When CsZn4As3 (space group P4/mmm) is calculated with PBE, the magnetic moment is 0.00 μB per atom.